Calculated properties

Q: What does r²SCAN give for Y2ScGe2 in Immm?
A: The electron occupation of the 4d subshell per yttrium atom is 2.1, the E$_{F}$-referenced center of mass of the occupied Y 4d partial DOS is -1.93 eV, the electron occupation of the 3d subshell per scandium atom is 1.8, the E$_{F}$-referenced center of mass of the occupied Sc 3d partial DOS is -1.80 eV, the electron occupation of the 4s subshell per germanium atom is 1.4 and the E$_{F}$-referenced center of mass of the occupied Ge 4s partial DOS is -8.77 eV.

Task: estimate the r2SCAN+rVV10 result for Pt$_{3}$Y$_{8}$AsTe$_{4}$ in R-3m, #166.
Answer: interband contribution to ε$_{2}$ at 3 eV 10 and interband contribution to ε$_{2}$ at 5 eV 8.9

Task: estimate the r²SCAN result for Y2ScAl6 in P6/mmm.
Answer: unscreened Drude plasma energy 4.60 eV, minimum unscreened plasma energy over polarizations 3.83 eV, energy of the lowest-lying plasmon 14.80 eV, total solar absorptance of an opaque surface 44 %, T$_{lum}$ (film thickness 10 nm) 23 % and width of the hyperbolic region 0.00 eV

Q: What does r2SCAN+U give for Ba10MnRu4O20 in I4/mmm?
A: The closest Mn–O contact distance is 1.98 Å, the closest Ru–O contact distance is 1.98 Å and the closest Ba–O contact distance is 2.62 Å.

Q: What does HSE06 give for As$_{\mathrm{Ga}}$ in amorphous gallium-oxygen (40 at.% Ga and 60 at.% O) (mean across sites) (remark: this method failed its lab check; a learned potential made the glass)?
A: The effective Hubbard correlation energy U of the defect in the +1 charge state is -1.11 eV and the effective Hubbard correlation energy U of the defect in the 0 charge state is 2.87 eV.

Q: What does r²SCAN give for the 119Sn Mössbauer spectrum of Sr2Y2Sn2S in I4/mmm?
A: The δ$_{IS}$ (Sn, rel. to CaSnO$_{3}$ or SnO$_{2}$) is 1.83 mm/s, the Sn quadrupole splitting is 0.51 mm/s, the EFG tensor eigenvalue V$_{zz}$ for Sn is -6.13 ×10²¹ V/m² and the Sn-site field-gradient asymmetry parameter is 0.00.

Task: estimate the r²SCAN result for Co$_{2}$Si$_{3}$ in P-3m1, #164 (remark: metallic, and in good metals electrons carry most of the heat).
Answer: electronic thermal conductivity κ$_{e}$ at 300 K estimated using the Wiedemann-Franz law 29 W/mK, Pugh ratio (K/G) 1.97, speed of sound (longitudinal) 7.79 km s⁻¹, transverse elastic wave velocity v$_{t}$ 4.28 km s⁻¹, Debye velocity 4.77 km s⁻¹, Debye temperature θ$_{D}$ 629 K and κ$_{L}$,min 1.8 W/mK

Task: estimate the r2SCAN+U+rVV10 result for C$_{6}$H$_{14}$Cr$_{3}$N$_{2}$O$_{10}$ in P-1, #2.
Answer: electron occupation of the 2p subshell per nitrogen atom 3.4, mean energy of the filled nitrogen 2p states measured from the valence band edge -6.72 eV, electron occupation of the 1s subshell per hydrogen atom 0.7, mean energy of the filled hydrogen 1s states measured from the valence band edge -5.07 eV, electron occupation of the 3d subshell per chromium atom 3.9 and mean energy of the filled chromium 3d states measured from the valence band edge -3.56 eV

Task: estimate the r2SCAN+rVV10 result for C$_{24}$H$_{46}$Cl$_{2}$P$_{2}$Pd in P-1, #2.
Answer: enthalpy of formation -0.20 eV/atom

Task: estimate the r²SCAN result for TlPr in Pm-3m, #221.
Answer: unscreened plasma frequency 3.5 eV, root-mean-square Fermi velocity 0.46 ×10⁶ m/s, ħω_ln 5.6 meV, Allen–Dynes root-mean-square phonon frequency ω$_{2}$ 8.1 meV, λ⟨ω²⟩ 18 meV² and median phonon energy weighted by α²F(ω)/ω 5.9 meV

Task: estimate the r2SCAN+rVV10 with HSE06 band edges result for F$_{\mathrm{Se}}$ in As$_{2}$Se$_{2}$S in C2/m, #12 (Wyckoff position 4i (0.48, 0, 0.72)).
Answer: no-phonon line energy for electron trapping by the defect in charge state 0 0.69 eV, E$_{rel}$ (e⁻ capture at q = 0) 0.56 eV, average phonon energy for electron capture in charge state 0 10 meV, Huang–Rhys factor S (lower bound, electron capture, q = 0) 56.6 and configuration-coordinate crossing-point barrier for electron capture by the 0 charge state 0.01 eV

Q: What does r²SCAN give for Zn$_{4}$CuLa$_{2}$Si$_{3}$ in P-4m2, #115?
A: The mean atoms-in-molecules (AIM) charge on La is 1.48 e, the mean atoms-in-molecules (AIM) charge on Cu is -0.38 e, the mean atoms-in-molecules (AIM) charge on Zn is -0.07 e and the mean atoms-in-molecules (AIM) charge on Si is -0.76 e.